DFT results

Crystal  Space group  Case  Method  Remark  Result  observed
(10-10) β-Zr₂N₂S surface  -  half a layer of S termination above ZrN, from the bulk band edges  hybrid DFT (HSE06)  -  conduction band minimum below the vacuum level 4.22 eV  -
ordered In₀.₂₅Ga₀.₇₅P₀.₇₅As₀.₂₅  Amm2, orthorhombic  under uniaxial strain of -0.5% in the [001] direction  DFT (r2SCAN)  -  lowest optical phonon frequency at Γ (imaginary shown as negative) 61.89 1/cm  -
AlSbO₄  P3₁21, trigonal  -  DFT (PBEsol)  -  ε(0) 6.0  AlSbO4 (P42/mnm): static permittivity = 6.3 (ceramic, at 4 GHz)
AlRhLa₄  F-43m, cubic  -  DFT (r2SCAN)  -  Js 0.042 T; DOS spin polarization at EF 33 %  -
C₁₆H₁₂N₂OS  P-1, triclinic  -  r2SCAN+rVV10  -  electron effective mass me* at 21° to [10−1] 6.5 m0; electron effective mass me* (12° off the b-axis) 17 m0; electron effective mass me* at 20° to [101] 26 m0  -
AlSr₂GeP  P2₁/m, monoclinic  O_P defect, optimal growth conditions for forming the defect  r2SCAN+rVV10 with HSE06 band edges  -  defect formation energy with EF halfway between the VBM and CBM 0.46 eV  -
Gd₄Se₃S₄  C2/m, monoclinic  -  r2SCAN+rVV10  -  calculated direct band gap 2.12 eV  -
Pm-3m Ti3InN(110) on I41/amd TiO2(101)  -  -  r2SCAN+rVV10 with HSE06 band edges  this method failed a lab check: a barrier's change between two metals on one substrate  Schottky barrier to the conduction band 0.13 eV; Schottky barrier to the valence band 3.47 eV  -
rock-salt LiI  -  -  r2SCAN+rVV10  -  mean on-site force constant Φii of Li 15 N/m; mean on-site force constant Φii of I 37 N/m  -
AlB2N2Sb  P3m1  -  OFR2  doubtful: it includes the strain energy of another functional's geometry  enthalpy of formation -0.06 eV atom⁻¹  -
Bi (0001)/monolayer MoSSe (Se side down) junction  -  -  r2SCAN+rVV10 with HSE06 band edges  this method failed a lab check: a barrier's change between two contacts, against spectra  Schottky barrier to the conduction band 0.327 eV; Schottky barrier to the valence band 1.62 eV  -
Ga₄Cu₂Hf₃  C2/m, monoclinic  -  DFT (r2SCAN)  -  V/N 16.3 A^3/atom  -
AuY₃Se₂  Immm, orthorhombic  -  r2SCAN+rVV10  -  real dielectric function ε1(633 nm) 4.1; imaginary dielectric function ε2(633 nm) 8.2  -
VZnLiO₄  R3, rhombohedral  neutral Vac_O defect  DFT (r2SCAN)  -  net magnetic moment of the vacancy supercell relative to the pristine supercell 0.00 μB  -
RuRhTe₆  P-1, triclinic  99Ru nuclear gamma resonance (NGR) spectrum  r2SCAN+rVV10  -  δ(Ru) relative to metallic Ru -0.52 mm/s; eQV_zz(Ru) -0.19 mm/s; Ru-site Vzz -2.48 ×10²¹ V/m²; Ru quadrupolar asymmetry parameter ηQ 0.72  -
WO3  Im-3  -  DFT (r2SCAN)  -  electron occupation of the 5d subshell per tungsten atom 3.0; occupied W 5d band center relative to the valence band maximum -4.40 eV; electron occupation of the 2p subshell per oxygen atom 4.8; occupied O 2p band center relative to the valence band maximum -2.62 eV  -